Computed values

formula  symmetry  method  remark  formation energy [eV per atom]
monoclinic ordered LaSn0.75Ge0.25  Cm, No. 8  LAK  doubtful: it includes the strain energy of another functional's geometry  -0.81
Ni3Sn-type La3Al  P63/mmc, No. 194  DFT-PBEsol  -  -0.22
rhombohedral ordered Ca2PCl0.5I0.5  R-3m, No. 166  PET-OMat-S+D3(BJ) (machine-learned potential)  -  -1.70
monoclinic ordered SrS0.8Se0.2  C2/m, No. 12  DFT (LDA)  doubtful: it includes the strain energy of another functional's geometry  -2.41
orthorhombic CdSiAsN  I212121, No. 24  DFT-HSE06  doubtful: it includes the strain energy of another functional's geometry  -0.23
cubic LaYCuZn  F-43m, No. 216  AM05  -  -0.13
orthorhombic Rb2Zn3S4  Ibam, No. 72  DFT-r2SCAN  -  -1.16
triclinic ordered BeGe0.5Si0.5As2  P1, No. 1  DFT-HSE06  -  -0.26
trigonal Ca3Al3SbSi2O14  P321, No. 150  DFT-r2SCAN  -  -3.08
trigonal Ni2CuMg3  P-3m1, No. 164  RPA@r2SCAN  -  -0.11
rhombohedral EuSn2I6  R-3m, No. 166  r2SCAN+rVV10  -  -0.96
hexagonal CoZn2Si  P63/mmc, No. 194  DFT-r2SCAN  -  -0.16
tetragonal Ba4AgGa5Se12  P-4, No. 81  r2SCAN+rVV10  -  -1.35
monoclinic C7H12CuN5S3  P21/m, No. 11  r2SCAN+rVV10  -  -0.11
triclinic NiRh2F12  P-1, No. 2  r2SCAN+U+rVV10  -  -1.70
CaZnSbH  R-3m  DFT-HSE06  -  -0.61
monoclinic MgCuZn11  C2/m, No. 12  DFT-r2SCAN  -  -0.03
cubic FrHgF3  Pm-3m, No. 221  DFT-r2SCAN  -  -2.17
AlSbO3S  Cmcm  r2SCAN+rVV10  -  -1.80
tetragonal HfPt7  I4/mmm, No. 139  LAK  doubtful: it includes the strain energy of another functional's geometry  -0.58
monoclinic Sr2RhAg2  C2/m, No. 12  DFT-r2SCAN  -  -0.20
orthorhombic ThVO4  Cmc21, No. 36  DFT-HSE06  -  -3.24
hexagonal Ba3YIr2O9  P63/mmc, No. 194  DFT-r2SCAN  -  -2.37
CdBe3S3Se  Pmm2  PET-OMAD-S (machine-learned potential)  -  -0.87